{"compound": "B28N12O7Si53 glass (ρ = 2.151 g/cm³)", "method": "r2SCAN with HSE06's shift", "remark": "a learned potential made the glass; this method failed a lab check: refractive index", "n at 633 nm": 3.339}
{"compound": "Li3Hf2Zr2Ni4In3Pb", "space_group": "Cm", "system": "temperature: 300, bands: hse06, carriers: electrons, doping: 19", "method": "AMSET without the carriers' screening of phonons (r2SCAN's bands fitted to HSE06's, with spin-orbit coupling)", "AMSET-predicted Seebeck coefficient α at 300 K for 10¹⁹ cm⁻³ electron doping [uV/K]": -382, "AMSET-calculated power factor (PF) at 300 K, maximised over electron concentration [μW/(cm K²)]": 54.6, "maximum n-type power factor along the best axis at 300 K (AMSET) [μW/(cm K²)]": 60.4, "AMSET peak σS² along the most favourable axis divided by σS² along the least favourable axis at equal n-type doping and 300 K": 1.3, "maximum n-type thermoelectric figure of merit at 300 K for an assumed κL": 0.93}
{"compound": "FrSiS3", "space_group": "Cc, No. 9", "method": "r2SCAN+rVV10", "E_above_hull [meV atom⁻¹]": 0.0, "theoretical density [g/cc]": 3.96, "E_form (SOC) [eV atom⁻¹]": -1.025}
{"compound": "ordered Zr0.25Ti0.75N", "space_group": "Pm-3m, No. 221", "method": "r²SCAN", "zirconium phonon band centre [1/cm]": 233, "titanium phonon band centre [1/cm]": 220, "nitrogen phonon band centre [1/cm]": 503}
{"compound": "TiTa2S6", "space_group": "P63/mcm, No. 193", "method": "r²SCAN", "remark": "the magnetic order is undecided", "site magnetic moment (max.) [Bohr magnetons]": 0.47, "μ_0M_s [T]": 0.00, "absolute DOS spin polarization at EF [%]": 0.00, "energy of the lowest non-ferromagnetic order relative to the ferromagnetic state [meV per magnetic atom]": -1}
{"compound": "NbTe3", "space_group": "P21/m, No. 11", "method": "r2SCAN+rVV10", "average interband contribution to Im(ε) in the 800–2500 nm range": 14}
{"compound": "V6CrSi", "space_group": "Amm2, No. 38", "method": "r²SCAN", "heat of formation [eV atom⁻¹]": -0.20}
{"compound": "Ag2Ga2TeS3", "space_group": "C2, No. 5", "method": "r²SCAN", "remark": "signs depend on the cell's orientation", "r32^el [pm/V]": -2.30, "r43^el [pm/V]": -2.42, "r52^el [pm/V]": -1.97, "r63^el [pm/V]": -2.06, "r41^el [pm/V]": -1.93, "r22^el [pm/V]": -1.63}
{"compound": "ilmenite AgSbO3", "method": "r²SCAN", "band center of the strongest IR absorption [1/cm]": 536, "intensity of the strongest infrared line [km/mol]": 816, "summed IR intensity ΣI_IR [km/mol]": 2779, "max. polar LO freq. [1/cm]": 652}
{"compound": "CuGa2AsS2", "space_group": "I-4m2, No. 119", "system": "electrons as charge carriers", "method": "HSE06 + SOC", "peak relaxation-time-normalized power factor at 300 K [×10¹⁰ W/(m K² s)]": 1.5, "peak relaxation-time-normalized power factor at 600 K [×10¹⁰ W/(m K² s)]": 4.2, "peak relaxation-time-normalized power factor at 900 K [×10¹⁰ W/(m K² s)]": 13}
{"compound": "LiGaSnO4", "space_group": "Imma, No. 74", "method": "HSE", "theoretical direct gap Eg^dir [eV]": 4.52, "theoretical band gap in the presence of spin-orbit coupling [eV]": 4.52, "theoretical SOC-corrected minimum direct gap [eV]": 4.52}
{"compound": "Na5TcO4F2", "space_group": "Amm2, No. 38", "method": "HSE", "theoretical VBM–CBM gap [eV]": 2.92}
{"compound": "FePtSbO6", "space_group": "P-31c, No. 163", "system": "121Sb Mössbauer spectrum", "method": "r²SCAN", "isomer shift (IS) at the Sb site relative to InSb [mm/s]": 6.82, "signed quadrupole coupling constant (QCC) of Sb [mm/s]": -2.62, "Vzz(Sb) [×10²¹ V/m²]": 5.96, "η of the EFG at Sb": 0.00}
{"compound": "RaPbSi2O6", "space_group": "Cmcm, No. 63", "method": "r²SCAN", "a-axis hole effective mass [m_e]": 1.3, "hole effective mass along the c axis [m_e]": 12}
{"compound": "crystalline NbTaN2/a-HfO2 stack, with 7 O/nm² at the interface", "method": "r²SCAN", "remark": "a learned potential made the glass", "vacuum work function of the electrode cleaved from the insulator [eV]": 6.528}
{"compound": "W5Ir6Pt", "space_group": "Immm", "method": "r²SCAN", "hyperbolic bandwidth [eV]": 0.00, "average interband contribution to Im(ε) in the 800–2500 nm range": 69}
{"compound": "NaBiZn2F8", "space_group": "Cmmm, No. 65", "method": "r2SCAN shifted to the HSE06 gap + SOC", "direct-transition absorption onset at α = 1 × 10⁴ cm⁻¹ [eV]": 5.29, "theoretical optical absorption onset relative to Eg [eV]": 0.10, "direct-transition absorption onset at α = 10 × 10⁴ cm⁻¹ [eV]": 5.33, "direct absorption coefficient at 589 nm [per μm]": 0.00, "maximum theoretical PV efficiency for a 0.5-micrometer-thick absorber (direct absorption only) [%]": 0.0}
{"compound": "In2PoS4", "space_group": "I4/m, No. 87", "method": "r2SCAN+rVV10", "E_above_hull [meV atom⁻¹]": 14, "cohesion energy [eV atom⁻¹]": 3.41, "theoretical density [g/cc]": 5.10, "E_form (SOC) [eV atom⁻¹]": -0.550}
{"compound": "KCa4(BO3)3", "space_group": "Ama2, No. 40", "system": "point defect O_{i}", "method": "r2SCAN with HSE06 band edges", "remark": "further charges may be stable", "zero-phonon line for electron capture in charge state 0 [eV]": 4.02, "E_rel (e⁻ capture at q = 0) [eV]": 4.49}
{"compound": "WRh3Ir2", "space_group": "Pmmn", "method": "r²SCAN", "ε2^inter(3 eV)": 25, "ε2^inter(5 eV)": 10}
{"compound": "SrTaNbIr2", "space_group": "I-4m2, No. 119", "method": "r²SCAN", "5d-projected electron count per Ta site in the occupied bands": 4.0, "normalized first moment of the occupied Ta 5d projected density of states about EF [eV]": -2.89, "4d-projected electron count per Nb site in the occupied bands": 4.3, "normalized first moment of the occupied Nb 4d projected density of states about EF [eV]": -2.86, "5d-projected electron count per Ir site in the occupied bands": 7.9, "normalized first moment of the occupied Ir 5d projected density of states about EF [eV]": -3.68}
{"compound": "Ti2HfZn", "space_group": "I4/mmm, No. 139", "method": "r²SCAN", "theoretical density [g/cc]": 8.118, "nearest-neighbor distance averaged over all atoms [Å]": 2.840, "a-axis length [Å]": 4.016, "cell parameter along the c axis [Å]": 8.613, "average distance from the Hf site to its 12 nearest neighbors [Å]": 2.909}
{"compound": "HgZn3(CO3)4", "space_group": "R32", "method": "r²SCAN", "heat of formation [eV atom⁻¹]": -1.42}
{"compound": "Sr3Pd4Sb4", "space_group": "Immm, No. 71", "method": "r2SCAN+rVV10", "theoretical density [g/cc]": 7.05}